Simulation summary

Cu1 O8 W2 Zn1 in P1 / r2SCAN+U / volume of the unit cell: 132.6 Å³ / number of formula units Z: 1
Fe1 Sc1 Te3 in Pm-3m / PET-OMat-S (machine-learned potential) / cell volume V (Z = 1): 134.1 Å³
Co1 Ge2 Pd1 Pt2 Si2 in I4mm / revPBE / volume of the conventional unit cell (16 atoms): 240.3 Å³
Ga3 Sr2 in Cmcm / r2SCAN+SOC / unit cell volume (20 atoms): 557.3 Å³
Ag1 Ga1 S1 Te1 in Cc / r2SCAN+rVV10 / unit cell volume: 405.4 Å³ / number of formula units Z: 4 / volume per atom: 25.34 Å³
Ag2 Li2 S1 Se1 in Pm / r2SCAN+D3(BJ) / conventional cell volume (6 atoms): 110.2 Å³ / volume per atom: 18.37 Å³
Al1 Co5 Pt1 W1 in Amm2 / MACE-MPA-0 (machine-learned potential) / unit cell volume: 195.4 Å³ / number of formula units Z: 2 / volume per atom: 12.21 Å³
Mo1 Nb7 in P4/mmm / GFN1-xTB (tight binding) / unit cell volume (8 atoms): 148.5 Å³
Al1 C2 Zr1 in R-3m / DFT-PBEsol / volume of the conventional unit cell (hexagonal axes): 135.6 Å³ / number of atoms in the cell: 12 / volume per atom: 11.30 Å³
H4 V1 Zr1 in P4/mmm / DFT (r2SCAN) / unit cell volume: 47.40 Å³ / number of atoms in the cell: 6
Ag3Au3Sn2 in Pm / DFT-PBEsol / unit-cell volume (8 atoms): 146.4 Å³
ZrSi3 in I4/mmm / DFT-PBE / cell volume V (8 atoms): 128.3 Å³
NpPt2 in Fd-3m / DFT (LDA) / conventional cell volume (Z = 8): 426.2 Å³
ZrTaW2C4 in P21/m / PET-OMAD-S (machine-learned potential) / cell volume V: 175.2 Å³ / number of atoms in the cell: 16
MnCo5Ga2 in P4/mmm / DFT (r2SCAN) / cell volume V: 92.16 Å³ / number of formula units Z: 1
La2Y in P-3m1 / DFT (r2SCAN) / unit cell volume: 110.8 Å³ / number of atoms in the cell: 3 / volume per atom: 36.92 Å³
Mo1 Si2 Ta5 in P-4m2 / DFT (r2SCAN) / cell volume V (8 atoms): 129.5 Å³
Au1 La1 in Pnma / RPBE / cell volume (Z = 4): 230.7 Å³
As1 Cd1 Cs4 P1 in R3m / optB86b-vdW / volume of the unit cell (hexagonal axes): 952.2 Å³ / number of atoms in the cell: 21 / volume per atom: 45.34 Å³
Al3 Li1 N4 Sr1 in P-1 / BLYP / unit cell volume: 431.6 Å³ / number of atoms in the cell: 36 / volume per atom: 11.99 Å³
Ag1 Fe1 Sc2 in P4/mmm / DFT-PBEsol / volume of the unit cell: 67.36 Å³ / number of atoms in the cell: 4
Al1 In1 O3 in R3 / SevenNet-0+D3(BJ) (machine-learned potential) / unit-cell volume (hexagonal axes): 637.1 Å³ / number of atoms in the cell: 60
B1 K1 S3 Tl2 in Cm / DFT (r2SCAN) / volume of the conventional unit cell: 378.6 Å³ / number of formula units Z: 2
Ag2 Cd4 Ga1 In1 Se8 in Amm2 / DFT (r2SCAN) / unit cell volume: 885.3 Å³ / number of formula units Z: 2